DFT results

GGA-PBEsol predicts that NSbSr3 (Pm-3m) (at the lattice parameters of Ca3NSb) has a lowest optical phonon frequency at Γ (imaginary shown as negative) of 72.76 cm^-1.

PET-MAD-S 1.6 (machine-learned potential) predicts that CNNbZr (P3m1) has a lowest optical phonon frequency at Γ (imaginary shown as negative) of 174.1 cm^-1.

GGA-PBE gives BrClLiNa (R3m) (P = 0.5 GPa) a lowest optical phonon frequency at Γ (imaginary shown as negative) of 83.70 cm^-1, a direction-averaged optical dielectric constant of 2.924, a mean long-wavelength refractive index of 1.710 and a signed birefringence (n_ε − n_ω) of -0.012.

In experiments on unstrained Mg (P63/mmc), the resistivity is 3.85 μΩ cm (single crystal, along c, 298 K). In experiments on unstrained Mg (hcp, P63/mmc), the resistivity is 4.5 μΩ cm (in the basal plane, 293 K) and the electron–phonon coupling constant is 0.29 (tunnelling, proximity tunnel effect). r²SCAN predicts that hcp Mg (P6_3/mmc) ((0001) biaxial strain, ε_∥ = +1.5%, ε_⊥ = 0) has a lowest optical phonon frequency at Γ (imaginary shown as negative) of 133.4 cm^-1, a phonon contribution to the basal-plane electrical resistivity at room temperature of 4.565 μΩ·cm, a ρ_ph(300 K) along c of 4.125 μΩ·cm, an electron-phonon coupling constant λ of 0.245 and an electronic mean free path ℓ at room temperature of 25.32 nm.

MACE-MPA-0 (machine-learned potential) gives CoNi4Si10 (R-3m) a lowest optical phonon frequency at Γ (imaginary shown as negative) of 58.30 cm^-1.

r²SCAN gives IrMoPtW (Pmm2) a lowest optical phonon frequency at Γ (imaginary shown as negative) of 106.0 cm^-1.

PET-OMAD-S (machine-learned potential) predicts that cubic O3Re (Pm-3m) (ε_[110] = -1.5%, uniaxial) has a lowest optical phonon frequency at Γ (imaginary shown as negative) of 347.7 cm^-1.

PET-MAD-S 1.6 (machine-learned potential) predicts that ordered Hg0.5Zn0.5S (P3m1) has a lowest optical phonon frequency at Γ (imaginary shown as negative) of 37.71 cm^-1, a directionally averaged lattice thermal conductivity κ_L at room temperature of 1.552 W m⁻¹ K⁻¹, a 300 K lattice thermal conductivity (LTC) transverse to the c axis of 1.815 W m⁻¹ K⁻¹, a lattice thermal conductivity in the c direction at room temperature of 1.024 W m⁻¹ K⁻¹ and an average κ_L at room temperature (isotopically pure) of 1.578 W m⁻¹ K⁻¹.

GGA-PBEsol gives Si2Sn (I-4m2) a lowest optical phonon frequency at Γ (imaginary shown as negative) of 62.30 cm^-1, a directionally averaged lattice thermal conductivity κ_L at room temperature of 31.51 W m⁻¹ K⁻¹, a 300 K lattice thermal conductivity (LTC) transverse to the c axis of 38.51 W m⁻¹ K⁻¹ and an average κ_L at room temperature (isotopically pure) of 34.47 W m⁻¹ K⁻¹.

DFT-LDA predicts that fluorite-type F2Pb has a lowest optical phonon frequency at Γ (imaginary shown as negative) of 121.4 cm^-1.

optB88-vdW predicts that L10 PtZn (P4/mmm) has a lowest optical phonon frequency at Γ (imaginary shown as negative) of 144.3 cm^-1.

r²SCAN predicts that RuTaTiW (F-43m) has a lowest optical phonon frequency at Γ (imaginary shown as negative) of 158.9 cm^-1, an electron-phonon coupling constant λ of 0.262 and an electronic mean free path ℓ at room temperature of 12.97 nm.